DFT results

With r²SCAN, we obtain for Y2IrPd (P4/mmm) a cell volume of 82.24 Å³ and a number of formula units Z of 1.

With PET-OMAD-S (machine-learned potential), we obtain for In2Al3P3Sb2 (R3m) a cell volume (hexagonal axes) of 767.1 Å³ and a number of formula units Z of 3.